Calculated properties

CaCdMg2Se4 (Cm) | PBEsol | unit cell volume 457.9 Å³ | number of atoms in the cell 16 | volume per atom 28.62 Å³
BaRuY3 (Pmma) | PBEsol | unit cell volume 315.3 Å³ | number of atoms in the cell 10
Al5TaTi2 (Pmmm) | PBEsol | unit cell volume (Z = 1) 125.9 Å³
B8CdMg3 (P6/mmm) | PBEsol | unit cell volume 117.9 Å³ | number of atoms in the cell 12 | volume per atom 9.829 Å³
Fe2TaTi5 (P-4m2) | r2SCAN | unit cell volume 119.2 Å³ | number of formula units Z 1
C2Ta3Ti (C2/m) | r2SCAN | unit cell volume (Z = 4) 327.8 Å³
N2NbTa (Imm2) | SevenNet-l3i5 (machine-learned potential) | unit cell volume 88.28 Å³ | number of formula units Z 2
NaO4RbZn3 (Cm) | MACE-MPA-0 (machine-learned potential) | unit cell volume 261.2 Å³ | number of formula units Z 2
LiPtScSi (F-43m) | WC | unit cell volume (16 atoms) 233.9 Å³
Ag2Al2Au3Cu2 (P3m1) | PET-OMat-S (machine-learned potential) | unit cell volume (9 atoms) 143.0 Å³ | volume per atom 15.89 Å³
Hf4Ni3Au (Amm2) | r2SCAN | unit cell volume 272.2 Å³ | number of atoms in the cell 16
AlLuO3 (R3c) | PBE | unit cell volume (hexagonal axes, 30 atoms) 309.4 Å³
AgZn2AlSe4 (I-42m) | PET-OMAD-S (machine-learned potential) | unit cell volume (16 atoms) 371.3 Å³ | volume per atom 23.21 Å³
AlAs2In (Pna21) | r2SCAN | unit cell volume (16 atoms) 407.2 Å³
GaN3Sc2 (P-3m1) | PBE | unit cell volume 65.66 Å³ | number of atoms in the cell 6
Bi2KTe4Tl (R-3m) | r2SCAN+rVV10 | unit cell volume (hexagonal axes, Z = 3) 853.4 Å³